r2SCAN+rVV10 gives Ba5Sb2O2 (P4/mmm) (at 300 K) a 50% quantile of the κ_L-weighted phonon frequency distribution of 38 1/cm and a 90% quantile of the κ_L-weighted phonon frequency distribution of 164 1/cm.
DFT-r2SCAN gives Ac5Si4 (Pnma) a maximum magnetic moment on an individual atom of 0.09 μ_B, a magnetization of 0.04 T and a magnitude of the spin polarisation P at the Fermi energy of 16 %.
r2SCAN+D4 predicts that germanium selenide (Cmcm) has an interlayer sliding barrier of 5.41 meV Å⁻².
DFT-r2SCAN gives η-manganese(II) nitride a plasma energy of 3.91 eV, an RMS Fermi velocity of 4.75 ×10⁵ m/s, a bulk resistivity × electron mean free path of 16.5 ×10⁻¹⁶ Ω m², a plasma frequency along the direction where it is lowest of 1.83 eV, a maximum plasma frequency of 4.61 eV and a best-axis ρλ of 12.3 ×10⁻¹⁶ Ω m².
r2SCAN+rVV10 predicts that CrGeSe4 (C2/m) has a total magnetic moment per atom of 0.00 μB per atom.
DFT-r2SCAN gives AlGa2Sr2 (C2/m) (remark: metallic, and in good metals electrons carry most of the heat) a K/μ of 1.51, a speed of sound (longitudinal) of 4.19 km s⁻¹, a S-wave velocity V_S of 2.48 km s⁻¹, a v_m of 2.75 km s⁻¹, a θ_D of 273 K and a glass limit of κ_lat of 0.57 W/m-K.
r2SCAN+rVV10 predicts that CuAsSe2 (Cm) has a plasma energy of 0.86 eV, an RMS Fermi velocity of 2.70 ×10⁵ m/s, a bulk resistivity × electron mean free path of 197 ×10⁻¹⁶ Ω m², a plasma frequency along the direction where it is lowest of 0.40 eV, a maximum plasma frequency of 1.12 eV and a best-axis ρλ of 117 ×10⁻¹⁶ Ω m².
r2SCAN+SOC predicts that PtCo2Fe (I-4m2) has a Pt orbital moment for magnetization along the c axis of 0.085 μ_B.
DFT-r2SCAN gives Al11MnY (C2/m) an average partial charge on yttrium by Bader partitioning of 1.57 e, an average partial charge on manganese by Bader partitioning of -1.39 e and an average partial charge on aluminum by Bader partitioning of -0.02 e.
r2SCAN+rVV10 with HSE06 band edges predicts that F on S's site in TlNdS2 (R-3m) (in the growth that favours it most) has a formation energy in the +1 charge state with the Fermi level at the valence band maximum of 0.24 eV and a formation energy in the 0 charge state with the Fermi level at the valence band maximum of 2.14 eV.
DFT-r2SCAN gives Sc8PtSn2 (C2/m) a largest local spin moment inside an integration sphere of 0.26 μ_B.
DFT-r2SCAN gives Y3Ga4Ge2 (C2/m) an ε′(633 nm) of 5.3 and an imaginary part of the dielectric constant at a wavelength of 633 nm of 24.
DFT-r2SCAN gives Y4CuSe2S (P2/m) an absolute value of the nuclear quadrupole coupling constant of sulfur of 1.89 MHz and a highest S NQR frequency of 1.04 MHz.
DFT-r2SCAN gives Zn5Pt2Y4 (P2/m) an imaginary part of the interband dielectric function at 3 eV of 8.7 and an imaginary part of the interband dielectric function at 5 eV of 6.7.
DFT-r2SCAN predicts that Sn2Mg2Ca (I4/mmm) has a plasma energy of 3.23 eV, an RMS Fermi velocity of 6.18 ×10⁵ m/s, a bulk resistivity × electron mean free path of 31.1 ×10⁻¹⁶ Ω m², a plasma frequency along the direction where it is lowest of 2.87 eV, a maximum plasma frequency of 3.40 eV and a best-axis ρλ of 29.1 ×10⁻¹⁶ Ω m².
DFT-r2SCAN gives Ra2SiO4 (C2/c) a mass of H₂O taken up from ice in the first step relative to the material's initial mass of 13.2 %.
DFT-r2SCAN predicts that Ba2Ta6O21Te2 (C2/m) has a wavenumber ν̃ of the most intense IR line of 608 1/cm, an IR intensity of the most intense mode of 7904 km/mol, a total IR intensity of 49933 km/mol and a maximum polar-mode LO frequency ω_LO of 989 1/cm.
DFT-r2SCAN gives Al6CoFe3 (P4/mmm) (remark: the magnetic order is undecided) a maximum magnetic moment on an individual atom of 2.22 μ_B, a magnetization of 0.07 T, a magnitude of the spin polarisation P at the Fermi energy of 14 % and a min(E_non-FM) − E_FM of -48.4 meV per magnetic atom.
r2SCAN+rVV10 with HSE06 band edges predicts that Li_Ca in CaB5O8(OH)·H2O (P2_1/c) (remark: further charges may be stable) has a trap level E_t − E_v (0/1-) of 2.00 eV and a trap depth E_c − E_t (0/1-) of 5.33 eV.
DFT-r2SCAN gives a-Ti-Zr-Cu (22 at.% Zr and 8 at.% Cu, balance Ti) (remark: a learned potential made the glass) a Kubo–Greenwood ρ_dc at room temperature of 187 μΩ cm.
BEEF-vdW predicts that Cu3CdPd2 (P4/mmm) has an E_f of -0.10 eV per atom.
r2SCAN+rVV10 predicts that Cs2KEuCl6 (Fm-3m) has an E_f of -2.37 eV per atom.
r2SCAN+U gives NaDyNiWO6 (P21) (at 600 K) a force from third-order IFCs as % of that from second-order IFCs at classical thermal displacements of 22, a percent 4-phonon contribution to τ⁻¹ of heat-carrying phonons of 9 and an off-diagonal contribution to lattice thermal conductivity in percent of 26.
DFT-r2SCAN gives Sc5CoZn4 (P4/mmm) a Sc–Co nearest-neighbor distance of 2.77 Å and a Sc–Zn nearest-neighbor distance of 2.87 Å.